formula  space group  case  method  remark  result
FeSi2  Cmce  point defect Cl_Fe (site 2 of 2), 1 out of 16  PBEsol+DMFT  -  maximum PM-phase persistent d-shell moment 0.131 μ_B; instantaneous d-shell moment (maximum over sites) 1.577 μ_B
Ca4GeN4  P-1  -  r²SCAN  -  Froehlich coupling parameter of the electron polaron 1.08; polaron binding energy for electrons 69 meV; e⁻ polaron eff. mass 0.44 mₑ; average LO phonon energy 63 meV
Pb5SrTe6  C2/m  -  r²SCAN  -  wavenumber of the lowest-lying optical phonon at the Brillouin zone centre (negative if imaginary) 25.27 cm-1; direction-averaged optical dielectric constant 16.59; static refractive index n(0) averaged over directions 4.073
LaLiRb2Cl6  Fm-3m  -  r2SCAN+rVV10  -  E_form -2.5 eV atom⁻¹
AgPtPd2B  P4/mmm  -  r²SCAN  -  G-modulus 54.6 GPa; Young's modulus E 148 GPa; Poisson's coefficient ν 0.36; theoretical density 12.1 g/cm³; bulk modulus 173 GPa; universal anisotropy index A^U 1.7
monoclinic Zn2V2O7 (021) on a triclinic In4Sn3O12 (100) substrate  -  -  r2SCAN+rVV10  -  interfacial work of separation 1.08 J m⁻²; shortest distance across the interface 1.91 angstrom; interface dipole potential 1.01 eV
EuC2O2N2  R3c  -  r²SCAN  -  magnetisation μ_0M 0.98 T
Mn2AuC  P63/mmc  -  r²SCAN  -  bare Drude plasma energy 2.32 eV; minimum unscreened ħω_p over polarizations 1.84 eV; lowest plasmon energy ħω_pl 10.92 eV; plasmonic FOM (−Re ε/Im ε) at 633 nm 0.24; fraction of incident sunlight absorbed by an opaque specimen 40 %; T_lum (film thickness 10 nm) 26 %
SnEu2S4  Pbam  -  r2SCAN+rVV10  -  net magnetization 0.0 μ_B/atom
BaFeS2O8  P-1  -  r2SCAN+U  -  second-order elastic constant C11 74.9 GPa; second-order elastic constant C12 12.4 GPa; second-order elastic constant C13 30.4 GPa; second-order elastic constant C22 75.4 GPa; second-order elastic constant C23 32.1 GPa; second-order elastic constant C33 79.5 GPa
InAg2Sc3  P4/mmm  -  r²SCAN  -  scandium 3d density of states at the Fermi energy per eV per scandium atom 1.05; silver 4d density of states at the Fermi energy per eV per silver atom 0.072; indium 5s density of states at the Fermi energy per eV per indium atom 0.022; indium 5p density of states at the Fermi energy per eV per indium atom 0.23
cubic SrF2 (111) on a hexagonal CaAgAs (0001) substrate, coincidence cell 2  -  -  r2SCAN+rVV10  -  interfacial work of separation 0.578 J m⁻²; shortest distance across the interface 2.36 angstrom; interface dipole potential -0.377 eV
InAuPt2  I4/mmm  -  r²SCAN  -  mean Bader effective charge Q_B of Pt -0.44 e; mean Bader effective charge Q_B of Au -0.20 e; mean Bader effective charge Q_B of In 1.08 e
IrGeP  Pmn21  -  r2SCAN with spin–orbit coupling  The undoped crystal's own electrons and holes change the coefficient by 10 μV/K or more up to 10¹⁸ per cm³ at 300 K, up to 10¹⁹ at 600 K and up to 10²⁰ at 900 K, and the second set's often at heavier doping and lower temperature too. Those values hang on the gap, and on giving electrons and holes the same relaxation time. r2SCAN usually makes a gap too narrow. HSE06 gives these bands a gap of 0.45 eV  undoped c-axis Seebeck coefficient at 300 K 330 uV/K; undoped c-axis Seebeck coefficient at 600 K 302 uV/K; undoped c-axis Seebeck coefficient at 900 K 290 uV/K
CsSbCl6  R-3  -  r²SCAN  -  wavenumber of the lowest-lying optical phonon at the Brillouin zone centre (negative if imaginary) 39.95 cm-1; direction-averaged optical dielectric constant 2.880; static refractive index n(0) averaged over directions 1.697; linear birefringence (e-ray index minus o-ray index) 0.025
InIr2Mg4Si  P-6m2  -  r²SCAN  -  density of states at the Fermi energy including spin-orbit interaction 0.57 per eV per atom
interstitial Cu at the AlAs/GaAs(001) interface  -  2D concentration of 1.56×10¹⁴ atoms per cm²  HSE  -  interstitial energy in the GaAs interior with respect to the main interface site 0.15 eV; E(interstitial at interface) − E(main interface site) 0.00 eV; interstitial energy in the AlAs interior with respect to the main interface site -0.01 eV
ZnHgCd2S4  Pm  -1.5% (001) biaxial strain  r²SCAN  -  m_h* (harmonic average over directions) 0.363 mₑ; total energy per atom referenced to zero strain 3.189 meV atom⁻¹; average in-plane stress (tensile positive) -1.321 GPa
SmS (100) surface  Fm-3m  -  r²SCAN  -  surface formation energy 0.7 J m⁻²
SrAl2Te4  I422  -  r2SCAN+rVV10  -  G-modulus 18.1 GPa; Young's modulus E 45.0 GPa; Poisson's coefficient ν 0.24; theoretical density 4.69 g/cm³; bulk modulus 28.4 GPa; universal anisotropy index A^U 0.72
Sr2Te3O8  C2/c  -  r²SCAN  -  splitting of the top two valence bands 0.00 eV
In4Ag3PtBa2  P-4m2  -  r²SCAN  -  V_zz(Ba) -1.31 ×10²¹ V/m²; EFG asymmetry parameter η at the Ba site 0.20; absolute value of the nuclear quadrupole coupling constant of barium 7.48 MHz; highest Ba NQR frequency 3.76 MHz
MoCdTeO6  P-42_1m  point defect Te_Cd  r2SCAN+rVV10 with HSE06 band edges  further charges may be stable  (4+/2+) transition level above the valence band 1.54 eV; (4+/2+) transition level below the conduction band 2.79 eV
Cs2Hg3Ge2S8  P-1  neutral Ge vacancy, 30-atom cell, from the pure elements  GGA-PBEsol  -  formation enthalpy 2.6 eV